Crystal	Symmetry	Theory	max. polar LO freq. [cm^-1]
SrYAgTe2Se	Cmcm	r2SCAN and r2SCAN+rVV10	197
NaOCN	R3m, rhombohedral	r²SCAN	2342
CuBSeS	I2₁2₁2₁, orthorhombic	r²SCAN	654
Ca₂Ga₂O₅	Ima2, orthorhombic	r²SCAN	757